First-principles data

crystal, space group, functional, result
orthorhombic AgYSrSSe2, Cmcm, hybrid DFT (HSE06), unit cell volume (24 atoms) 590.3 Å³; volume per atom 24.60 Å³
monoclinic ZnY2SrO5, P2_1/c, DFT (r2SCAN), unit cell volume (Z = 4) 482.8 Å³
cubic SnCoMn2, F-43m, DFT (PBE), unit cell volume 230.3 Å³; number of atoms in the cell 16
tetragonal GaCs2Cl5, I4mm, r²SCAN+D3(BJ)-ATM, unit cell volume 540.5 Å³; number of formula units Z 2
monoclinic Pd4CdMgCa4, C2/m, hybrid DFT (HSE06), unit cell volume 461.8 Å³; number of formula units Z 2
tetragonal Mo2Ba2PO5, P4/mmm, MACE-MPA-0 (machine-learned potential), unit cell volume (Z = 1) 159.3 Å³
cubic bismuth antimonide, F-43m, DFT (LDA), unit cell volume (8 atoms) 339.9 Å³
Na3NbO4, P2/c, DFT (r2SCAN), unit cell volume 192.5 Å³; number of atoms in the cell 16
GaOCl, P21/m, rVV10, unit cell volume (6 atoms) 111.6 Å³
monoclinic OsSbP, P2_1/c, DFT (r2SCAN), unit cell volume (Z = 4) 216.4 Å³
monoclinic Ag8Sc3, C2/m, DFT (r2SCAN), unit cell volume (22 atoms) 400.0 Å³
monoclinic Pd6B, C2, DFT (r2SCAN), unit cell volume (Z = 8) 786.2 Å³; volume per atom 14.04 Å³
monoclinic BiInS4, P2/c, hybrid DFT (HSE06), unit cell volume (Z = 2) 295.9 Å³; volume per atom 24.66 Å³
rhombohedral IrRu, R-3m, DFT (PBEsol), "unit cell volume (hexagonal axes, 6 atoms) 82.22 Å³"
trigonal Zn2Cu2MgSr, P-3m1, optB88-vdW, unit cell volume 117.2 Å³; number of atoms in the cell 6; volume per atom 19.54 Å³
tetragonal Ga3Nb4, I4/mmm, DFT (r2SCAN), unit cell volume 239.7 Å³; number of formula units Z 2